Y2Ru2Ir3B4 (Fmmm); r2SCAN; Re ε_r at 633 nm wavelength: 6.9; imaginary dielectric function ε_2(633 nm): 18
Sr2ZnIn2 (C2/m); r2SCAN; Re ε_r at 633 nm wavelength: -5.8; imaginary dielectric function ε_2(633 nm): 16
PdIn2Sn2 (I41/amd); r2SCAN; Re ε_r at 633 nm wavelength: -21; imaginary dielectric function ε_2(633 nm): 30
Ca2SnBi2 (P63/mmc); r2SCAN+rVV10; Re ε_r at 633 nm wavelength: -3.8; imaginary dielectric function ε_2(633 nm): 17
Sr2Au4Zn3Ga (P-4m2); r2SCAN; Re ε_r at 633 nm wavelength: -14; imaginary dielectric function ε_2(633 nm): 18
SrAsP2 (C2/m); r2SCAN; Re ε_r at 633 nm wavelength: 13; imaginary dielectric function ε_2(633 nm): 6.0
In4GeSb2Po (I-42m); r2SCAN+rVV10; Re ε_r at 633 nm wavelength: 11; imaginary dielectric function ε_2(633 nm): 14
Sc3RuPd2 (P4/mmm); r2SCAN; Re ε_r at 633 nm wavelength: -3.3; imaginary dielectric function ε_2(633 nm): 12
Y6SbP3Se2 (C2/m); r2SCAN; Re ε_r at 633 nm wavelength: 6.3; imaginary dielectric function ε_2(633 nm): 4.9
Rh2IrIn3 (Cmmm); r2SCAN; Re ε_r at 633 nm wavelength: 0.07; imaginary dielectric function ε_2(633 nm): 17
Mg3Ni6Si5 (Pmmn); r2SCAN; Re ε_r at 633 nm wavelength: -2.4; imaginary dielectric function ε_2(633 nm): 15
SrCa6Sn3N2 (Cmmm); r2SCAN; Re ε_r at 633 nm wavelength: 10; imaginary dielectric function ε_2(633 nm): 9.9
CuAg2 (P4/nmm); r2SCAN; Re ε_r at 633 nm wavelength: -15; imaginary dielectric function ε_2(633 nm): 3.0
ZrNi4Si2 (P42/mnm); r2SCAN; Re ε_r at 633 nm wavelength: -6.7; imaginary dielectric function ε_2(633 nm): 16
BaLaPd8B2 (P6/mmm); r2SCAN; Re ε_r at 633 nm wavelength: 3.8; imaginary dielectric function ε_2(633 nm): 21
DyS (Fm-3m); r2SCAN; Re ε_r at 633 nm wavelength: -8.5; imaginary dielectric function ε_2(633 nm): 1.7